Simulation summary

crystal & theory & remark & result \\
\hline
R3m BaTiO3(11-20) on Pm-3m BaSnO3(110), fit 4 & r²SCAN+rVV10 & - & interface separation energy 1.61 J m-2; closest atomic contact across the interface 2.01 Å; interface dipole -0.131 eV \\
Fm-3m BaF2(110) on I4/mmm Ba2ZrO4(110), fit 3 & r²SCAN+rVV10 & - & interface separation energy 0.825 J m-2; closest atomic contact across the interface 2.13 Å; interface dipole -1.31 eV \\
cubic ZnS(110) on top of cubic PoO$_{2}$(110) & r²SCAN+rVV10 & - & interface separation energy 1.12 J m-2; closest atomic contact across the interface 1.96 Å; interface dipole 1.81 eV \\
hexagonal K$_{3}$Bi(0001) on top of rhombohedral Al$_{2}$O$_{3}$(01$\bar{1}$2) & r²SCAN+rVV10 & - & interface separation energy 0.416 J m-2; closest atomic contact across the interface 2.61 Å; interface dipole -1.52 eV \\
β-Zr$_{2}$N$_{2}$S(0001) on top of cubic InSb(110), coincidence cell 2 & r²SCAN+rVV10 & - & interface separation energy 0.473 J m-2; closest atomic contact across the interface 2.29 Å; interface dipole -0.0295 eV \\
Ir(111) on CaO(110) (rock salt structure) & r²SCAN+rVV10 & this method failed a lab check: a work of adhesion's change between two substrates & work of interfacial separation per unit area 1.73 J m-2; min(W$_{sep}$, 2γ_metal) 1.73 J m-2; equilibrium contact angle 114 ° \\
B2 TbMg(111) on top of hexagonal Ru(0001) & r²SCAN+rVV10 & - & interface separation energy 3.36 J m-2; closest atomic contact across the interface 2.68 Å; contact potential difference Φ(film) − Φ(substrate) -2.36 eV \\
hexagonal MoN(10$\bar{1}$0) on top of cubic ZnS(110) & r²SCAN+rVV10 & this method failed a lab check: work of separation & interface separation energy 1.65 J m-2 \\
NbC(110)/Al(111) interface & r²SCAN+rVV10 & this method failed its lab check & work of interfacial separation per unit area 3.49 J m-2; min(W$_{sep}$, 2γ_metal) 2.06 J m-2; equilibrium contact angle 0 ° \\
Fm-3m BaO(100) on F-43m CdTe(110) & r²SCAN+rVV10 & - & interface separation energy 0.466 J m-2; closest atomic contact across the interface 2.18 Å; interface dipole -2.07 eV \\
P4/mmm NbRu(101) on P4/nmm PbClF(001) & r²SCAN+rVV10 & this method failed a lab check: work of separation & interface separation energy 0.948 J m-2 \\
α-BaCu$_{2}$S$_{2}$(100) on top of tetragonal LaOCl(001) & r²SCAN+rVV10 & - & interface separation energy 0.505 J m-2; closest atomic contact across the interface 2.98 Å; interface dipole -0.507 eV \\
R-3m PtTe(0001) on P-6m2 MoP(0001) & r²SCAN+rVV10 & - & interface separation energy 2.46 J m-2; closest atomic contact across the interface 2.64 Å; contact potential difference Φ(film) − Φ(substrate) 0.49 eV \\